| crystal | symmetry | method | result | observed |
|---|---|---|---|---|
| tetragonal Ta5W4Cr | P4/mmm | r2SCAN | formation energy relative to the convex hull 39 meV atom⁻¹; E_coh per atom 7.56 eV per atom; total density of states (TDOS) at E_F 0.75 per eV per atom; unrenormalized Sommerfeld coefficient γ_0 17.7 mJ/(mol K²); D_calc 17.07 g/cm^3; E_form (SOC) -0.049 eV per atom | - |
| tetragonal Tb2Ni2In | P4/mbm | r2SCAN | formation energy relative to the convex hull 28 meV atom⁻¹; total density of states (TDOS) at E_F 0.59 per eV per atom; unrenormalized Sommerfeld coefficient γ_0 6.95 mJ/(mol K²); D_calc 9.23 g/cm^3 | - |
| Li2Tl3NpSe6 | C2/m | r²SCAN+rVV10 | formation energy relative to the convex hull 108 meV atom⁻¹; E_coh per atom 3.47 eV per atom; total density of states (TDOS) at E_F 0.33 per eV per atom; unrenormalized Sommerfeld coefficient γ_0 9.2 mJ/(mol K²); D_calc 7.34 g/cm^3; E_form (SOC) -0.831 eV per atom | - |
| trigonal Ba6NiPt | P-31c | r2SCAN | formation energy relative to the convex hull 45 meV atom⁻¹; E_coh per atom 3.07 eV per atom; total density of states (TDOS) at E_F 0.66 per eV per atom; unrenormalized Sommerfeld coefficient γ_0 12.48 mJ/(mol K²); D_calc 4.57 g/cm^3; E_form (SOC) -0.231 eV per atom | - |
| rhombohedral ZrTa2Nb2 | R-3m | r2SCAN | formation energy relative to the convex hull 108 meV atom⁻¹; E_coh per atom 6.79 eV per atom; total density of states (TDOS) at E_F 1.48 per eV per atom; unrenormalized Sommerfeld coefficient γ_0 17.40 mJ/(mol K²); D_calc 11.25 g/cm^3; E_form (SOC) 0.102 eV per atom | - |
| monoclinic AuRhTe4 | C2/m | r²SCAN+rVV10 | formation energy relative to the convex hull 24 meV atom⁻¹; E_coh per atom 3.55 eV per atom; total density of states (TDOS) at E_F 0.33 per eV per atom; unrenormalized Sommerfeld coefficient γ_0 4.68 mJ/(mol K²); D_calc 8.84 g/cm^3; E_form (SOC) -0.269 eV per atom | - |
| hexagonal Ti5Ta | P-62m | r2SCAN | formation energy relative to the convex hull 73 meV atom⁻¹; E_coh per atom 5.16 eV per atom; total density of states (TDOS) at E_F 1.36 per eV per atom; unrenormalized Sommerfeld coefficient γ_0 19.20 mJ/(mol K²); D_calc 6.65 g/cm^3; E_form (SOC) 0.068 eV per atom | - |
| monoclinic La2Ni2GaAl | Pm | r2SCAN | formation energy relative to the convex hull 47 meV atom⁻¹; E_coh per atom 4.46 eV per atom; total density of states (TDOS) at E_F 0.75 per eV per atom; unrenormalized Sommerfeld coefficient γ_0 10.68 mJ/(mol K²); D_calc 6.86 g/cm^3 | - |
| monoclinic AuSbTe | P21/c | r²SCAN+rVV10 | formation energy relative to the convex hull 39 meV atom⁻¹; E_coh per atom 3.12 eV per atom; total density of states (TDOS) at E_F 0.018 per eV per atom; unrenormalized Sommerfeld coefficient γ_0 0.12 mJ/(mol K²); D_calc 8.45 g/cm^3; E_form (SOC) -0.075 eV per atom | - |
| Sc6Ge2SiS3 | C2/m | r2SCAN | formation energy relative to the convex hull 53 meV atom⁻¹; E_coh per atom 5.27 eV per atom; total density of states (TDOS) at E_F 0.22 per eV per atom; unrenormalized Sommerfeld coefficient γ_0 6.2 mJ/(mol K²); D_calc 3.85 g/cm^3 | - |
| tetragonal MgCo8 | I4/mmm | r2SCAN | formation energy relative to the convex hull 74 meV atom⁻¹; E_coh per atom 4.32 eV per atom; total density of states (TDOS) at E_F 0.60 per eV per atom; unrenormalized Sommerfeld coefficient γ_0 12.78 mJ/(mol K²); D_calc 8.02 g/cm^3 | - |
| TiWMoCr | F-43m | r2SCAN | formation energy relative to the convex hull 102 meV atom⁻¹; E_coh per atom 5.43 eV per atom; total density of states (TDOS) at E_F 0.79 per eV per atom; unrenormalized Sommerfeld coefficient γ_0 7.48 mJ/(mol K²); D_calc 10.54 g/cm^3; E_form (SOC) 0.020 eV per atom | - |
| orthorhombic La12Co5Zn | Immm | r2SCAN | formation energy relative to the convex hull 44 meV atom⁻¹; E_coh per atom 4.06 eV per atom; total density of states (TDOS) at E_F 0.69 per eV per atom; unrenormalized Sommerfeld coefficient γ_0 29.3 mJ/(mol K²); D_calc 6.79 g/cm^3 | - |
| IrZnIn2 | P63/mmc | r2SCAN | formation energy relative to the convex hull 54 meV atom⁻¹; E_coh per atom 3.59 eV per atom; total density of states (TDOS) at E_F 0.21 per eV per atom; unrenormalized Sommerfeld coefficient γ_0 2.00 mJ/(mol K²); D_calc 11 g/cm^3; E_form (SOC) -0.232 eV per atom | - |
| tetragonal Pd7AlGe2 | I4/mmm | r2SCAN | formation energy relative to the convex hull 33 meV atom⁻¹; E_coh per atom 4.55 eV per atom; total density of states (TDOS) at E_F 0.29 per eV per atom; unrenormalized Sommerfeld coefficient γ_0 7.0 mJ/(mol K²); D_calc 9.76 g/cm^3 | - |
| monoclinic KCoTaSe3 | P21/m | r2SCAN | formation energy relative to the convex hull 24 meV atom⁻¹; E_coh per atom 4.44 eV per atom; total density of states (TDOS) at E_F 0.14 per eV per atom; unrenormalized Sommerfeld coefficient γ_0 1.92 mJ/(mol K²); D_calc 6.20 g/cm^3; E_form (SOC) -0.922 eV per atom | - |
| monoclinic Rb3Y2PaS6 | C2/m | r²SCAN+rVV10 | formation energy relative to the convex hull 35 meV atom⁻¹; E_coh per atom 5.05 eV per atom; total density of states (TDOS) at E_F 0.50 per eV per atom; unrenormalized Sommerfeld coefficient γ_0 14.0 mJ/(mol K²); D_calc 4.38 g/cm^3; E_form (SOC) -2.006 eV per atom | - |
| monoclinic VCrSi4 | C2/m | r2SCAN | formation energy relative to the convex hull 44 meV atom⁻¹; E_coh per atom 4.79 eV per atom; total density of states (TDOS) at E_F 0.40 per eV per atom; unrenormalized Sommerfeld coefficient γ_0 5.64 mJ/(mol K²); D_calc 4.94 g/cm^3 | - |
| orthorhombic FeSb | Pmma | r²SCAN+rVV10 | formation energy relative to the convex hull 95 meV atom⁻¹; E_coh per atom 3.76 eV per atom; total density of states (TDOS) at E_F 0.47 per eV per atom; unrenormalized Sommerfeld coefficient γ_0 2.22 mJ/(mol K²); D_calc 7.51 g/cm^3; E_form (SOC) 0.098 eV per atom | FeSb (P63/mmc): formation enthalpy -10 kJ/mol (298 K); FeSb (hexagonal, P63/mmc): density 8.05 g/cm³ (X-ray diffraction) |
| orthorhombic FeZn8 | Immm | r2SCAN | formation energy relative to the convex hull 35 meV atom⁻¹; E_coh per atom 1.80 eV per atom; total density of states (TDOS) at E_F 0.31 per eV per atom; unrenormalized Sommerfeld coefficient γ_0 6.48 mJ/(mol K²); D_calc 7.71 g/cm^3 | - |
| trigonal PdIrSbO6 | P-31c | r2SCAN | formation energy relative to the convex hull 98 meV atom⁻¹; E_coh per atom 4.34 eV per atom; total density of states (TDOS) at E_F 0.24 per eV per atom; unrenormalized Sommerfeld coefficient γ_0 5.04 mJ/(mol K²); D_calc 8.23 g/cm^3; E_form (SOC) -0.928 eV per atom | - |
| BaPdSb2 | Cmcm | r²SCAN+rVV10 | formation energy relative to the convex hull 0.0 meV atom⁻¹; E_coh per atom 3.98 eV per atom; total density of states (TDOS) at E_F 0.29 per eV per atom; unrenormalized Sommerfeld coefficient γ_0 2.76 mJ/(mol K²); D_calc 7.23 g/cm^3; E_form (SOC) -0.914 eV per atom | - |
| orthorhombic TaCr2Pt8 | Immm | r2SCAN | formation energy relative to the convex hull 92 meV atom⁻¹; E_coh per atom 5.93 eV per atom; total density of states (TDOS) at E_F 0.43 per eV per atom; unrenormalized Sommerfeld coefficient γ_0 11.1 mJ/(mol K²); D_calc 17.59 g/cm^3; E_form (SOC) -0.414 eV per atom | - |
| hexagonal Y3PdCd3Ge2 | P-62m | r2SCAN | formation energy relative to the convex hull 0.0 meV atom⁻¹; E_coh per atom 3.82 eV per atom; total density of states (TDOS) at E_F 0.27 per eV per atom; unrenormalized Sommerfeld coefficient γ_0 5.76 mJ/(mol K²); D_calc 7.25 g/cm^3 | - |